Q: What does r2SCAN give for Ba4O12Ti3Zr [I4mm]?
A: The bulk modulus (K) is 147 GPa.

Task: estimate the r2SCAN and HSE06 result for Cu3O6Sc [Cmmm].
Answer: high-frequency dielectric constant 9.73, ionic dielectric constant 8.02, refractive index n 3.12, linear birefringence 0.088, sub-bandgap reflectance 0.265 and electronic polarizability α_e 18.0 Å³ per formula unit